Pd₄AuIn₃ (P4/mmm, No. 123) by r²SCAN => field gradient Vzz (Pd) -3.84 ×10²¹ V/m², field gradient's asymmetry (Pd) 0.46, quadrupole coupling size (Pd) 61.3 MHz, highest NQR line (Pd) 17.7 MHz
LiPa₂Pt₃ (C2/m, No. 12) by r²SCAN => resistivity times mean free path along worst axis 22.1 ×10⁻¹⁶ Ω m²
Ba₂Ir₃InSn₄ (P4̄m2, No. 115) by r²SCAN => permittivity at 633 nm (ε1) -6.9, permittivity at 633 nm (ε2) 16
Pt₂CoAl₃ (P4/mmm, No. 123) by HSE => formation energy -0.9 eV per atom
TaTi₃Si₂Ge₂ (Pm, No. 6) by GGA-PBEsol (remark: without LO-TO splitting) => highest zone-center phonon frequency 397 cm⁻¹
Ba₃Y₄O₉ (R32, No. 155) by r²SCAN (remark: has imaginary modes) => most imaginary phonon frequency -16 cm-1, highest phonon frequency 664 cm-1, highest longitudinal phonon frequency at gamma 664 cm-1
Ta₂WSe₄Te₂ (P3m1, No. 156), point defect V(Se)⁰ (site 3 of 4), 36-atom cell by r²SCAN (remark: doubtful: the cells may differ in a second way, such as a distortion that only some of them made, so their differences needn't come from the stated change) => density of states within about 0.4 eV of the Fermi level 0.406 states/eV per atom
La₄Cu₂O (I4/mmm, No. 139) by HSE => lowest optical phonon at the zone centre (negative if imaginary) 54.12 cm⁻¹
Sc₂SnC (R3̄m, No. 166) by r²SCAN => unscreened plasma energy of free electrons 4.76 eV, least unscreened plasma energy over polarisations 1.88 eV, lowest plasmon 13.01 eV, interband onset 0.63 eV, plasmonic quality −ε1/ε2 at 633 nm 0.17, sunlight absorbed by an opaque piece 47 %
V₆SiAs (F4₁32, No. 210) by linear response in r²SCAN => electron-phonon coupling λ 0.96
BaAl₄Se₇ (Pc, No. 7) by r²SCAN+rVV10 => electrons per atom (filled shells, Ba 5p) 6.0, band centre from the valence band top (filled shells, Ba 5p) -12.84 eV, electrons per atom (filled shells, Al 3p) 1.7, electrons per atom (filled shells, Se 4p) 4.7, band centre from the valence band top (filled shells, Se 4p) -2.02 eV
orthorhombic Ca₂Ge, point defect Hᵢ, in the growth that favours it most by r²SCAN with HSE06 band edges => formation energy with Fermi level at valence band top (charge +1) 0.78 eV, formation energy with Fermi level at valence band top (charge -1) 1.01 eV
SrYSi₄N₇ (P6₃mc, No. 186), CB electrons by HSE06 with spin–orbit coupling => Seebeck coefficient at 600 K (doping 1e+18 per cm³) -520 μV/K, Seebeck coefficient at 600 K (doping 1e+19 per cm³) -326 μV/K, Seebeck coefficient at 600 K (doping 1e+20 per cm³) -169 μV/K, Seebeck coefficient at 600 K (doping 1e+21 per cm³) -64 μV/K
BaCaCdP₂ (Cmc2₁, No. 36) by r²SCAN+rVV10 => formation energy -1.1 eV per atom
Ni2MnV3(PO4)6 (P1) by r²SCAN+U => bulk over shear modulus 2.75, longitudinal sound speed 7.89 km/s, transverse sound speed 3.91 km/s, mean sound speed 4.38 km/s, Debye temperature 573 K, minimum lattice thermal conductivity 1.7 W/(m K)
Sr6ScAl(BO3)6 (R-3), Li on Sr's site by r²SCAN with HSE06 band edges (remark: further charges may be stable) => unpaired electrons (charge 0) 1, unpaired electrons (charge -1) 0.00
Pb2HgF6 (Immm) by r²SCAN => field gradient Vzz (Pb) -0.86 ×10²¹ V/m²
Y₄Zr₃O₁₂ (P1̄, No. 2), point defect Yᵢ, in the growth that favours it most by r²SCAN with HSE06 band edges (remark: further charges may be stable) => formation energy with Fermi level in mid gap 0.79 eV
V3Ag2SbS6 (P-62m), neutral Sb-on-Ag antisite, 36-atom cell, from the pure elements by r²SCAN => formation energy -0.3 eV
ordered PbGe₃.₅Si₀.₅ (Imm2, No. 44) by HSE => volume 26 Å³ per atom
TaNb₁₄Ge (P4/mmm, No. 123) by r²SCAN => elastic constant (C11) 243 GPa, elastic constant (C12) 140 GPa, elastic constant (C13) 140 GPa, elastic constant (C33) 244 GPa, elastic constant (C44) 25.9 GPa, elastic constant (C66) 31.7 GPa
TiMo2Al (F-43m) by GGA-PBEsol (remark: without LO-TO splitting) => highest zone-center phonon frequency 340 cm⁻¹
Ba₂GaAl₄Ge₃ (P4̄m2, No. 115) by r²SCAN => mean Bader charge (Ba) 1.21 e, mean Bader charge (Ga) -1.18 e, mean Bader charge (Al) 1.08 e, mean Bader charge (Ge) -1.85 e
V2Te2O9 (P21/c), Te on V's site, site 4e at -0.0 0.25 0.04 by r²SCAN with HSE06 band edges => emission width at 300 K (hole capture at charge 0) 0.55 eV